zinc-blende AlP; DFT-PBEsol; unit cell volume 163.4 Å³; number of formula units Z 4; volume per atom 20.43 Å³
SnGeSi3 (space group R3m, #160); DFT (r2SCAN); unit cell volume (hexagonal axes) 701.1 Å³; number of atoms in the cell 30; volume per atom 23.37 Å³